Simulation summary

According to PET-OMat-S (machine-learned potential), Mo$_2$NbTaC$_2$ [P3m1, no. 156] has an elastic modulus C$_{44}$ of 84.95 GPa, a ν (Hill average) of 0.303, a longitudinal wave velocity of the polycrystalline aggregate of 6.167 km s⁻¹, an isotropic aggregate V$_S$ of 3.280 km s⁻¹ and a θ$_D$ from elastic constants of 460.2 K.
At the PET-OMAD-S (machine-learned potential) level, Be$_5$Se$_2$Te$_3$ [I$\bar{4}$m2, no. 119] shows an elastic modulus C$_{44}$ of 54.50 GPa, a ν (Hill average) of 0.230, a longitudinal wave velocity of the polycrystalline aggregate of 5.016 km s⁻¹, an isotropic aggregate V$_S$ of 2.971 km s⁻¹ and a θ$_D$ from elastic constants of 361.2 K.
According to PET-OMat-S (machine-learned potential), Ce<sub>4</sub>CuIn<sub>3</sub> [P4/mmm] has an elastic modulus C$_{44}$ of 44.99 GPa and a ν (Hill average) of 0.262.
According to PET-OMAD-S (machine-learned potential), Zn$_4$Mg$_3$Si$_2$ [P$\bar{6}$2m, no. 189] has an elastic modulus C$_{44}$ of 23.23 GPa, a ν (Hill average) of 0.344, a longitudinal wave velocity of the polycrystalline aggregate of 4.895 km s⁻¹, an isotropic aggregate V$_S$ of 2.387 km s⁻¹ and a θ$_D$ from elastic constants of 313.9 K.
According to EAM (force field), Co3Cu2Pd2Ni [P-4m2] has an elastic modulus C$_{44}$ of 80.60 GPa, a ν (Hill average) of 0.345, a longitudinal wave velocity of the polycrystalline aggregate of 4.710 km s⁻¹, an isotropic aggregate V$_S$ of 2.288 km s⁻¹ and a θ$_D$ from elastic constants of 331.4 K.
According to SevenNet-l3i5 (machine-learned potential), SrSbAsO$_6$ [P312, no. 149] has an elastic modulus C$_{44}$ of 37.59 GPa, a ν (Hill average) of 0.286, a longitudinal wave velocity of the polycrystalline aggregate of 5.676 km s⁻¹, an isotropic aggregate V$_S$ of 3.106 km s⁻¹ and a θ$_D$ from elastic constants of 427.4 K.
According to MACE-MPA-0 (machine-learned potential), ZnCdMgO$_3$ [P3m1, no. 156] has an elastic modulus C$_{44}$ of 23.07 GPa, a ν (Hill average) of 0.363, a longitudinal wave velocity of the polycrystalline aggregate of 5.367 km s⁻¹, an isotropic aggregate V$_S$ of 2.488 km s⁻¹ and a θ$_D$ from elastic constants of 348.0 K.
According to MACE-MPA-0 (machine-learned potential), TaZnF$_6$ [P312, no. 149] has an elastic modulus C$_{44}$ of 5.99 GPa, a ν (Hill average) of 0.299, a longitudinal wave velocity of the polycrystalline aggregate of 2.484 km s⁻¹, an isotropic aggregate V$_S$ of 1.329 km s⁻¹ and a θ$_D$ from elastic constants of 181.0 K.